DFT results

- yttrium nickel antimonide Y₂Ni₂Sb (No. 127): r2SCAN real dielectric function ε1(633 nm) -1.5, imaginary part of the dielectric constant at a wavelength of 633 nm 22